When the F 1s core level of rhombohedral lanthanum oxyfluoride (reference: LiF, in space group 225) is calculated with r²SCAN, the binding energy shift ΔE_B is 1.40 eV, the initial-state contribution to the core-level shift is 2.82 eV and the final-state relaxation component of ΔBE is -1.43 eV.